Simulation summary

- LaPtP [P63/mmc, hexagonal]: HSE calculated band gap including spin-orbit coupling 0.00 eV
- a-HfO2 covered by AlIr: r²SCAN (remark: a learned potential made the glass; this method failed a lab check: effective work function on HfO₂) effective work function (EWF) 3.928 eV
- Gd2Zn6Ge3 [P-62m, hexagonal]: r²SCAN mean imaginary part of the interband dielectric function from 800 to 2500 nm 21
- MgGa2SnN4 [I-42m, tetragonal]: GLLB-SC directionally averaged hole effective mass (harmonic mean) 0.464 m_e
- BaRh2Ga3 [P6/mmm, hexagonal]: GGA-PBEsol frequency of the lowest Γ-point optical mode (negative values denote imaginary frequencies) 30.92 cm-1
- Cu3VSeS3 [R3m, rhombohedral]: r2SCAN + SOC (remark: The undoped crystal's own electrons and holes change the coefficient by 10 μV/K or more up to 10¹⁸ per cm³ at 900 K, and the second set's often at heavier doping and lower temperature too. Those values hang on the gap, and on giving electrons and holes the same relaxation time. r2SCAN usually makes a gap too narrow. HSE06 gives these bands a gap of 1.88 eV) intrinsic a-axis conductivity normalised by the relaxation time τ at 600 K 0.00032 ×10¹⁸ per Ω m s, intrinsic a-axis conductivity normalised by the relaxation time τ at 900 K 0.022 ×10¹⁸ per Ω m s, intrinsic σ/τ along c at 600 K 0.00031 ×10¹⁸ per Ω m s, intrinsic σ/τ along c at 900 K 0.021 ×10¹⁸ per Ω m s
- Mg2IrPtCu4 [I4/mmm, tetragonal]: LDA (remark: doubtful: it includes the strain energy of another functional's geometry) formation energy per atom -0.2 eV atom⁻¹
- Zr2Ti4Co3N3 [C2/c, monoclinic]: r²SCAN volume 12 Å^3/atom
- Ba2Pd3Si5 [Ibam]: r²SCAN real permittivity ε′ at 633 nm -3.2, imaginary part of the relative permittivity at 633 nm 13
- SiB2C4SOClF27 [P1]: r2SCAN+D4 formation energy per atom -2.3 eV atom⁻¹
- LiTlO [Pmmn]: HSE calculated energy gap 1.3 eV
- SrScAu [P4/nmm]: r²SCAN wavelength of the dip in R(λ) 510 nm, reflectivity at the dip wavelength 43 %
- Ti4InAs3 [P63/mmc, hexagonal]: r²SCAN volume 18 Å^3/atom
- La2Pd4CuGe3 [P-4m2]: r²SCAN (remark: metallic, and in good metals electrons carry most of the heat) Pugh ratio (K/G) 4.18, compressional wave velocity 4.26 km s⁻¹, transverse elastic wave velocity vt 1.82 km s⁻¹, average sound velocity 2.05 km s⁻¹, Debye characteristic temperature 228 K, minimum lattice thermal conductivity κ_min 0.61 W/(m K)
- Ba2NdWO6 [C2/m, monoclinic]: r2SCAN+U electron effective mass m* 0.82 m_e
- C6H8B2O4 [P-1]: r2SCAN+D3(BJ) electron effective mass m* 1.34 m_e
- Zr3S2Se2Te2 [P3m1], P3m1 order with 26% unlike pairs: r2SCAN+D3(BJ) density of states within about 0.4 eV of the Fermi energy 0.394 states/eV per atom
- Mg3CrTa3N8 [R-3m]: r2SCAN shifted to the HSE06 gap static index of refraction (electronic only) 2.97, high-frequency dielectric constant 8.82, RI at 589 nm 3.27, long-wavelength birefringence 0.589, birefringence (λ = 589 nm) 0.743, energy at which direct absorption first reaches 1 per micrometre 1.51 eV
- BaAg2SiTe2S2 [C2]: r2SCAN+rVV10 effective hole mass along the ab-plane normal 0.25 m_e, hole mass along the b-axis 0.35 m_e, hole effective mass along the a axis 0.77 m_e
- Ba2Cu5F14 [C2/c, monoclinic]: r2SCAN shifted to the HSE06 gap energy at which direct absorption first reaches 1 per micrometre 4.60 eV, calculated energy difference ΔE (absorption onset minus band gap) 0.19 eV, energy at which direct absorption first reaches 10 per micrometre 4.87 eV, direct-transition absorption coefficient α(589 nm) 0.00 per μm, ideal solar cell efficiency for a 0.5 μm thick absorber with direct absorption only 0.0 %
- α-AuO2F6, P = 1 GPa: vdW-DF-C09 max. atomic spin moment ms 0.502 Bohr magnetons
- HfCuIn [P63mc]: HSE c33 162.1 GPa, c44 82.22 GPa, Poisson's ratio from the Hill-averaged bulk and shear moduli 0.243, polycrystalline longitudinal sound velocity 4.365 km s⁻¹, transverse acoustic velocity vT in polycrystalline form 2.542 km s⁻¹, ΘD (elastic) 315.9 K
- SrPtBi3 [Pmn21, orthorhombic]: r2SCAN+rVV10 mean imaginary part of the interband dielectric function from 800 to 2500 nm 32
- RhAs3 [Im-3], As and Rh on each other's sites, charge: 0: r²SCAN energy cost of swapping two nearby atoms 4.50 eV